formula	theory	volume of the conventional unit cell [Å³]	number of formula units Z
B1 PbTe	PET-OMAD-S (machine-learned potential)	267.1	4